DFT results

We ran HSE06 on AgZnGaTe3 (C222_1) and found that its volume of the conventional unit cell is 724.8 Å³ and its number of formula units Z is 4.